{"formula": "Zn3Ta2O8", "sg": "C2/c", "xc": "r2SCAN", "separation between the self-trapped electron level and the bottom of the conduction band [eV]": 1.45, "EST (electron) [eV]": 0.40}
{"formula": "Ba4Y2O7", "sg": "P2_1/c, #14", "xc": "r2SCAN", "separation between the self-trapped electron level and the bottom of the conduction band [eV]": 1.23, "EST (electron) [eV]": 0.39, "Ba-centered electron polaron level depth [eV]": 1.23}
{"formula": "Ti3Sb4O12", "sg": "Ccc2, #37", "xc": "r2SCAN", "separation between the self-trapped electron level and the bottom of the conduction band [eV]": 1.67, "EST (electron) [eV]": 0.78, "self-trapping energy of a metal- or metalloid-centered electron polaron [eV]": 0.78}